First-principles data

formula, symmetry, system, functional, result
GeInTe, #166, -, HSE06, net spin moment 0.00 Bohr magnetons per atom
Co₃Cr₂Ni₃, #47, -, r2SCAN, V_zz(Cr) -0.27 ×10²¹ V/m²; asymmetry parameter η of the Cr EFG tensor 0.31; Cr NQCC (absolute value) 0.971 MHz; highest nuclear quadrupole resonance frequency of chromium 0.494 MHz
AsPSn, #55, -, r²SCAN+rVV10, highest Γ-point phonon frequency without LO–TO splitting 337 cm^-1; frequency ω of the phonon with the highest infrared intensity 308 cm^-1; strength of the most intense infrared absorption line normalised to the summed strength of all lines 46 %; maximum IR mode intensity 240 km/mol per formula unit; total IR intensity per unit volume 6.82 km/mol per Å³
GdAg6O8Cl, Fm-3m, -, r2SCAN, number of electrons in occupied 4d states per Ag atom 9.3; Ag 4d-band center vs. E_F (occupied states) -4.14 eV; number of electrons in occupied 5d states per Gd atom 1.1; Gd 5d-band center vs. E_F (occupied states) -4.31 eV; number of electrons in occupied 4f states per Gd atom 7.1; Gd 4f-band center vs. E_F (occupied states) -3.47 eV
Ce2SeS, P4/mmm, -, r²SCAN+rVV10, volume per atom 25.6 Å³ per atom
Au₂Mg₃Y, #26, -, r2SCAN, volume per atom 21.3 Å³ per atom
Rb₂S₂SeSi, #12, -, r²SCAN+rVV10, hull distance 0.0 meV per atom; cohesive energy per atom 3.82 eV atom⁻¹; density ρ 3.14 g cm⁻³
SrAu6Bi2, Immm, -, r2SCAN, Bi NQCC (absolute value) 400 MHz; highest nuclear quadrupole resonance frequency of bismuth 63.5 MHz
F₁₃Na₅Nb₂, #12, -, r2SCAN, formation enthalpy -3.19 eV atom⁻¹
Ga₂InPd₂Sc, #164, -, r2SCAN, resistivity–mean free path product along the worst axis 11.0 ×10⁻¹⁶ Ω m²
(213̄0) Se₄Ti₃ surface, #176, -, r2SCAN, work function Φ 4.74 eV
SSeSi, #46, at 300 K, r²SCAN+rVV10, median velocity of phonons carrying heat along the worst-conducting direction 1.2 km/s; median relaxation time of heat-carrying phonons along the lowest-κ direction 7.3 ps